Task: estimate the GGA-PBE result for AgDyS2 (No. 166).
Answer: conventional cell volume (hexagonal axes) 257.1 Å³ and number of atoms in the cell 12

Q: What does r2SCAN meta-GGA give for Ti2Ru7 (No. 69)?
A: The conventional cell volume is 523.9 Å³, the number of atoms in the cell is 36 and the volume per atom is 14.55 Å³.

Q: What does r²SCAN+rVV10 give for LiSiF5 (No. 15)?
A: The conventional cell volume (Z = 4) is 290.1 Å³ and the volume per atom is 10.36 Å³.

Q: What does r2SCAN meta-GGA give for Ir4Cu2Ga9 (No. 146)?
A: The conventional cell volume (hexagonal axes) is 703.4 Å³ and the number of atoms in the cell is 45.

Q: What does r²SCAN+rVV10 give for Ba2MgRh (No. 160)?
A: The conventional cell volume (hexagonal axes, Z = 3) is 457.6 Å³.

Q: What does GGA-PBEsol give for NiTeSe (No. 62)?
A: The conventional cell volume (12 atoms) is 231.5 Å³ and the volume per atom is 19.29 Å³.

Q: What does DFT-LDA give for Cd3Cu3P4 (P-42m)?
A: The conventional cell volume (Z = 1) is 181.4 Å³.

Q: What does GGA-PBEsol give for Pd7Ni2Sn2Sb (P-3m1)?
A: The conventional cell volume is 181.9 Å³ and the number of formula units Z is 1.

Q: What does rSCAN give for Mg2AuGe (No. 216)?
A: The conventional cell volume is 298.4 Å³, the number of formula units Z is 4 and the volume per atom is 18.65 Å³.

Q: What does r2SCAN meta-GGA give for Y6Pd13Al4 (No. 229)?
A: The conventional cell volume (Z = 2) is 851.5 Å³ and the volume per atom is 18.51 Å³.

Task: estimate the HSE06 hybrid DFT result for Hf2GeSiO8 (Cmm2).
Answer: conventional cell volume 248.8 Å³ and number of atoms in the cell 24

Task: estimate the r²SCAN+U result for K2MnP2O7 (No. 59).
Answer: conventional cell volume (24 atoms) 464.6 Å³

Task: estimate the PET-OMat-S (machine-learned potential) result for vacancy-ordered double perovskite Cs2TeCl6 (Fm-3m).
Answer: conventional cell volume (Z = 4) 1279 Å³

Q: What does r2SCAN meta-GGA give for TaNi4 (I4/m)?
A: The conventional cell volume (10 atoms) is 117.5 Å³.

Q: What does r²SCAN+rVV10 give for Cs2CrF4 (No. 139) (remark: not the ground state)?
A: The conventional cell volume is 268.4 Å³, the number of atoms in the cell is 14 and the volume per atom is 19.17 Å³.

Q: What does r²SCAN+rVV10 give for bismuth zinc titanate (No. 1)?
A: The conventional cell volume (10 atoms) is 134.0 Å³.